DFT results

According to DFT-LDA, SiS2 in P3121 has a unit cell volume (Z = 3) of 181.7 Å³ and a volume per atom of 20.19 Å³.
At the PBEsol+D3(BJ) level, trigonal Se in P3221 shows a unit-cell volume (3 atoms) of 66.89 Å³.
At the MACE-MPA-0 (machine-learned potential) level, Sr2AgIn3 in Cm shows a volume of the conventional unit cell (Z = 2) of 352.4 Å³.
At the GGA-PBEsol level, NbK$_{6}$SbSe$_{8}$ in R3, #146 shows a conventional cell volume (hexagonal axes, 48 atoms) of 1505 Å³ and a volume per atom of 31.35 Å³.
According to DFT-LDA, frankdicksonite (barium difluoride) has a unit cell volume (Z = 4) of 224.2 Å³ and a volume per atom of 18.68 Å³.
According to GGA-PBEsol, TaTi2Al4 in I4/mmm has a unit cell volume of 223.8 Å³ and a number of formula units Z of 2.
At the SG4 level, Ga$_{5}$ZnRu$_{4}$ in P4/mmm, #123 shows a unit cell volume of 136.3 Å³ and a number of formula units Z of 1.
At the HSE level, Y$_{4}$S$_{4}$TeSe in C2/m, #12 shows a cell volume V of 578.2 Å³ and a number of atoms in the cell of 20.